Calculated properties

Compound	Symmetry	Case	Functional	Remark	Result
CuPd$_{2}$Sn	P4/mmm, no. 123	-	vdW-DF-cx	-	density of states within about 0.4 eV of the Fermi energy 0.397 states/eV per atom
Ti$_{2}$Zr$_{2}$Se$_{7}$Te	Pm, no. 6	-	r2SCAN+D3(BJ)	-	density of states within about 0.4 eV of the Fermi energy 0.236 states/eV per atom
Mg$_{3}$La$_{4}$	P2/m, no. 10	neutral lanthanum-on-magnesium antisite (La$_{Mg}$), 28-atom cell	DFT (PBEsol)	-	density of states within about 0.4 eV of the Fermi energy 1.367 states/eV per atom
Zr$_{5}$Al$_{3}$	I4/mcm, no. 140	-2.25% uniaxial strain along [001]	optB88-vdW	doubtful: the average over energy may be far from the value at the Fermi level itself, and can even change the other way	density of states within about 0.4 eV of the Fermi energy 1.131 states/eV per atom
manganese(II) nitride (Mn$_{3}$N$_{2}$)	I4/mmm, no. 139	calcium replacing manganese (Ca$_{Mn}$) (5-fold site), 1 in 24	r2SCAN meta-GGA	-	density of states within about 0.4 eV of the Fermi energy 0.387 states/eV per atom; spin polarization P close to the Fermi level 11.69 %; net magnetic moment of the simulation cell (spin only) 3.835 μB; largest atomic spin magnetic moment 3.424 μB
La$_{5}$Ag$_{2}$Sn	I4/mcm, no. 140	lutetium replacing lanthanum (Lu$_{La}$) (12-fold site), 1 in 20	r2SCAN meta-GGA	-	density of states within about 0.4 eV of the Fermi energy 1.128 states/eV per atom
LaYAuZn	F$\bar{4}$3m, no. 216	neutral lanthanum-on-gold antisite (La$_{Au}$), 32-atom cell	HSE06 hybrid DFT	-	density of states within about 0.4 eV of the Fermi energy 0.668 states/eV per atom
RuPtNi$_{2}$Al$_{4}$	P4/mmm, no. 123	copper replacing nickel (Cu$_{Ni}$) (site 1 of 2), 1 in 8	optB86b-vdW	-	density of states within about 0.4 eV of the Fermi energy 0.378 states/eV per atom
Mo$_{5}$Ge$_{3}$	I4/mcm, no. 140	-	HSE06 hybrid DFT	-	density of states within about 0.4 eV of the Fermi energy 0.483 states/eV per atom
Ta$_{3}$TiC$_{2}$Sn$_{2}$	P3m1, no. 156	neutral tantalum self-interstitial (Ta$_{i}$), 32-atom cell	r2SCAN meta-GGA	-	density of states within about 0.4 eV of the Fermi energy 0.482 states/eV per atom
ordered Ge$_{1.5}$Si$_{1.5}$C$_{2}$	C2, no. 5	gallium replacing silicon (Ga$_{Si}$) (site 3 of 3), 1 in 15	r2SCAN meta-GGA	-	density of states within about 0.4 eV of the Fermi energy 0.119 states/eV per atom
LaNi12B6	R-3m	-	HSE06 hybrid DFT	-	density of states within about 0.4 eV of the Fermi energy 0.346 states/eV per atom